First-principles data

When HfAu2 in I4/mmm is calculated with r²SCAN, the bulk modulus (K) is 168 GPa.

We ran r2SCAN+rVV10 on Sb5Se in Imm2 and found that its width of the hyperbolic frequency range is 0.00 eV and its absorptive part ε_2 of the interband dielectric function averaged from 800 to 2500 nm is 71.

We ran r²SCAN on NbNi5Cu2 in I4/mmm and found that its EFG V_zz (Nb) is -0.63 ×10²¹ V/m², its quadrupole asymmetry parameter for niobium is 0.00, its absolute value of the nuclear quadrupole coupling constant of niobium is 4.85 MHz, its highest ν_NQR(Nb) is 0.808 MHz, its EFG V_zz (Cu) is -0.19 ×10²¹ V/m² and its quadrupole asymmetry parameter for copper is 0.00.

We ran r²SCAN on Sc2Pd3Au2 in C2/m and found that its plasma frequency ω_p is 3.67 eV, its root-mean-square Fermi velocity is 4.67 ×10⁵ m/s, its bulk resistivity × electron mean free path is 18.4 ×10⁻¹⁶ Ω m², its minimum plasma energy ħω_p is 3.15 eV, its largest principal plasma frequency is 4.14 eV and its ρ × λ (best axis) is 14.3 ×10⁻¹⁶ Ω m².

When Mg2ZnTe3 in Cc is calculated with r²SCAN, the maximum directional lattice thermal conductivity at 300 K from the Boltzmann transport equation with r2SCAN is 11.39 W m⁻¹ K⁻¹, the isotope-pure κ_ph at T = 300 K, averaged over directions (BTE, r2SCAN) is 11.01 W m⁻¹ K⁻¹, the proportion of heat-carrying phonon scattering due to four-phonon interactions in an r2SCAN BTE calculation at 300 K is 16.8 %, the phonon MFP at 50% of cumulative κ_L at 300 K from the Boltzmann transport equation with r2SCAN is 261.1 nm, the κ_L along a at 300 K (BTE, r2SCAN) is 11.09 W m⁻¹ K⁻¹ and the lattice contribution to the thermal conductivity along b at 300 K (Boltzmann transport, r2SCAN meta-GGA) is 10.15 W m⁻¹ K⁻¹.

When Hf4VIn3 in P4/mmm is calculated with r²SCAN, the 5d-projected local density of states at the Fermi level per eV per hafnium atom is 0.95, the 3d-projected local density of states at the Fermi level per eV per vanadium atom is 1.20, the 5s-projected local density of states at the Fermi level per eV per indium atom is 0.031 and the 5p-projected local density of states at the Fermi level per eV per indium atom is 0.20.

When Ti2CoAl2 in P-1 is calculated with optB86b-vdW, the calculated energy gap is 0.00 eV.

We ran PBEsol on NaSrGaF6 in P312 and found that its Hill shear modulus is 25.22 GPa, its Hill-averaged Young's modulus is 65.98 GPa, its stiffness matrix element C11 is 91.79 GPa, its stiffness matrix element C12 is 46.26 GPa and its stiffness matrix element C13 is 43.69 GPa.

We ran r2SCAN+rVV10 on La2InBi4 in P-4m2 and found that its ε_2 at 0.5 eV excluding the intraband (Drude) term is 31, its ε_2 at 0.75 eV excluding the intraband (Drude) term is 16, its ε_2 at 1 eV excluding the intraband (Drude) term is 15, its ε_2 at 1.25 eV excluding the intraband (Drude) term is 16, its ε_2 at 1.5 eV excluding the intraband (Drude) term is 16 and its ε_2 at 2 eV excluding the intraband (Drude) term is 20.

When CaInSn4 in C2/m is calculated with HISS (remark: doubtful: it relaxed to a cell whose proportions differ from the given one's by over 8%), the volume per atom is 28.0 Å³ per atom.

When NbPd5As in P4/mmm is calculated with r²SCAN, the ε_2 at 0.5 eV excluding the intraband (Drude) term is 60, the ε_2 at 0.75 eV excluding the intraband (Drude) term is 38, the ε_2 at 1 eV excluding the intraband (Drude) term is 29, the ε_2 at 1.25 eV excluding the intraband (Drude) term is 27, the ε_2 at 1.5 eV excluding the intraband (Drude) term is 38 and the ε_2 at 2 eV excluding the intraband (Drude) term is 30.

We ran r2SCAN+U shifted to the HSE06 gap on Sr3CaMn2O8 in P4mm and found that its calculated E_onset − E_g is 0.22 eV, its photon energy hν at the 10 per micron onset of direct absorption is 3.26 eV, its optical absorption coefficient for vertical transitions at a wavelength of 589 nm is 0.00 per μm and its ideal PCE at 0.5 μm absorber thickness (direct transitions only) is 10.2 %.

We ran r²SCAN on Sc3RhGa3Sn2 in P-62m and found that its real part of the dielectric constant at a wavelength of 633 nm is 6.8 and its Im(ε) at 633 nm is 23.

When Sc3Pd12Bi in P4/mmm is calculated with r²SCAN, the perceptual lightness L* is 81, the CIELAB red-green coordinate a* is -2, the CIELAB b* (+ yellow, − blue) is -6 and the chroma (C*_ab) is 7.

We ran r2SCAN+rVV10 on Pm-3m YbPd(110) on Pm-3m LaCd(110) and found that its work of interfacial separation is 1.81 J/m², its shortest nearest-neighbour distance across the interface is 2.95 angstrom and its work function of YbPd minus that of LaCd is 0.00 eV.

We ran Boltzmann equation in r2SCAN on Zn2Ge2SbAs3 in C2 and found that its fractional contribution of intermode tunnelling to κ_ph at T = 300 K from the phonon Boltzmann equation in r2SCAN is 0.64 %, its κ_ph anisotropy ratio (max/min, 300 K, r2SCAN-BTE) is 1.17, its smallest eigenvalue of the κ_L tensor at 300 K (r2SCAN-BTE) is 13.75 W m⁻¹ K⁻¹, its average frequency-normalised phonon linewidth at 300 K (Boltzmann transport, r2SCAN) is 0.77 % and its orientation-averaged phonon thermal conductivity at 300 K from r²SCAN Boltzmann transport calculations is 15.03 W m⁻¹ K⁻¹.